First-principles data

When melt-quenched amorphous Al–Lu–O (24.8 at.% Al, 15.2 at.% Lu and 60 at.% O) is calculated with r2SCAN+rVV10 (remark: a learned potential made the glass), the electronic dielectric constant is 3.20 and the ε(0) is 12.5.
We ran r2SCAN+rVV10 on amorphous Ta77Y23 oxide (remark: a learned potential made the glass) and found that its electronic dielectric constant is 4.30 and its ε(0) is 19.4.
When melt-quenched amorphous Si–Al–Zr–Sr–O–N (17.2 at.% Si, 9.4 at.% Al, 9.4 at.% Zr, 4.9 at.% Sr, 33.1 at.% O and 26 at.% N) is calculated with r2SCAN+rVV10 (remark: a learned potential made the glass), the electronic dielectric constant is 3.82 and the ε(0) is 11.8.
When melt-quenched amorphous In–Sn–Si–O (25.6 at.% In, 8.6 at.% Sn, 3.4 at.% Si and 62.4 at.% O) is calculated with r2SCAN+rVV10 (remark: a learned potential made the glass), the electronic dielectric constant is 4.23 and the ε(0) is 14.4.